First-principles data

| crystal | symmetry | method | formation energy referenced to the Fmm2 phases of Ag2CdSiS2Se2 and Ag2CdGeS2Se2 [meV atom⁻¹] |
|---|---|---|---|
| Ag4Cd2SiGeS4Se4 | Amm2 | DFT (PBEsol) | 0.768 |